Computed values

| crystal | space group | method | unit-cell edge length a [Å] | c lattice constant [Å] | density [g/cm3] | nearest-neighbor distance averaged over all atoms [Å] |
|---|---|---|---|---|---|---|
| AgInAu2Sn2 | R3m | DFT-r2SCAN | 4.616 | 22.69 | 10.16 | 2.793 |